Computed values

crystal & symmetry & functional & average electron effective mass [m_e] \\
\hline
tetragonal BaMgSnSe4 & P4/nbm, tetragonal & r2SCAN & 0.34 \\